At the PBEsol level, ScRh2CoB (space group #123) shows a unit cell volume of 63.80 Å³ and a number of atoms in the cell of 5.

At the MACE-MPA-0 (machine-learned potential) level, HgSe (mercury selenide) (space group #36) shows a unit-cell volume (8 atoms) of 248.6 Å³.

According to r²SCAN+rVV10, Ba8Ag2SnTe5 (space group #139) has a volume of the conventional unit cell (32 atoms) of 1372 Å³ and a volume per atom of 42.86 Å³.

At the r2SCAN level, ordered Sr0.5Ca0.5ZnGe (space group #164) shows a unit-cell volume (6 atoms) of 137.9 Å³ and a volume per atom of 22.98 Å³.